r²SCAN with independent particles and HSE06's gap, at long wavelengths gives Li2TiTe3 (C2/m) (gap: HSE06, wavelength: 589, thickness: 500) a zero-frequency IPA refractive index n(0) of 3.98 and a Δn(ω→0) in the IPA of 0.855.
scattering in proportion to the density of states in r²SCAN with spin-orbit coupling gives ordered HgTe0.5S0.5 (I-42d) (temperature: 300) a Seebeck coefficient S at room temperature and zero doping for a scattering rate proportional to the density of states of -124 uV/K.